Formula & Space group & Theory & Maximum PM-phase persistent d-shell moment [μB] & Largest instantaneous d-shell magnetic moment [μB] & Quasiparticle mass renormalisation \\
\hline
Mo2BSi & P63/mmc & PBEsol+DMFT & 0.072 & 1.698 & 1.083 \\